{"compound": "Sc₂MnC₂", "space_group": "No. 12", "method": "r2SCAN", "C11 [GPa]": 246, "C12 [GPa]": 52.2, "C13 [GPa]": 59.4, "C22 [GPa]": 289, "C23 [GPa]": 49.1, "C33 [GPa]": 215}
{"compound": "Mg₂Ir₂Si", "space_group": "No. 15", "method": "r2SCAN", "resistivity–mean free path product along the worst axis [×10⁻¹⁶ Ω m²]": 77.6}
{"compound": "FrRbAg₂Te₂", "space_group": "No. 164", "system": "applied [11-20]–[1-100] shear of +2.25%", "method": "r2SCAN", "minimum optical phonon frequency ω_min at the Γ point (imaginary modes negative) [1/cm]": 34.66}
{"compound": "U₂RuPt₃Si₄", "space_group": "No. 115", "method": "r2SCAN", "net magnetization [μ_B/atom]": 0.00}
{"compound": "SrCaZnP₂", "space_group": "No. 36", "method": "r2SCAN", "highest polar longitudinal optical phonon frequency [1/cm]": 334}
{"compound": "NaClF₆", "space_group": "No. 12", "method": "r2SCAN+rVV10", "electron effective mass [mₑ]": 2.60}
{"compound": "LaRh2P2", "space_group": "I4/mmm", "system": "(100) surface, 4.1 Å film", "method": "r2SCAN+SOC", "calculated electronic band gap [eV]": 0.00}
{"compound": "Dy₃Cu₄Ge₄", "space_group": "No. 71", "method": "r2SCAN", "germanium 4p occupation number per atom": 3.3, "mean energy of the filled germanium 4p states measured from the Fermi level [eV]": -2.95}
{"compound": "ZrGeTe₄", "space_group": "No. 36", "system": "Sb_Te, lattice site 4a (0 0.48 0.47), growth environment most favourable for its incorporation", "method": "r2SCAN+rVV10 with HSE06 band edges", "formation energy E_f of the defect with charge 0 for a Fermi level at the top of the valence band [eV]": 0.91, "formation energy E_f of the defect with charge -1 for a Fermi level at the top of the valence band [eV]": 0.98}
{"compound": "Rb5Li6B11O22", "space_group": "C2", "method": "PBE+D3", "ΔEf [eV per atom]": -2.38}
{"compound": "Zn2Ta2O7", "space_group": "C2/m", "system": "electrons", "method": "r2SCAN with spin–orbit coupling", "maximum S²σ/τ at room temperature [×10¹⁰ W/(m K² s)]": 5.4, "maximum S²σ/τ at 600 K [×10¹⁰ W/(m K² s)]": 13, "maximum S²σ/τ at 900 K [×10¹⁰ W/(m K² s)]": 19}
{"compound": "Al₀.₆₂₅Ga₀.₃₇₅As₀.₈₇₅P₀.₁₂₅/GaAs₀.₃₁₂₅P₀.₄₃₇₅Sb₀.₂₅ interface (substrate: GaAs(001))", "method": "HSE06 with spin–orbit coupling", "conduction band lineup (GaAs₀.₃₁₂₅P₀.₄₃₇₅Sb₀.₂₅ measured from Al₀.₆₂₅Ga₀.₃₇₅As₀.₈₇₅P₀.₁₂₅) [eV]": 0.031, "valence band lineup (Al₀.₆₂₅Ga₀.₃₇₅As₀.₈₇₅P₀.₁₂₅ measured from GaAs₀.₃₁₂₅P₀.₄₃₇₅Sb₀.₂₅) [eV]": -0.571, "calculated bandgap of Al₀.₆₂₅Ga₀.₃₇₅As₀.₈₇₅P₀.₁₂₅ [eV]": 1.949, "calculated bandgap of GaAs₀.₃₁₂₅P₀.₄₃₇₅Sb₀.₂₅ [eV]": 1.409}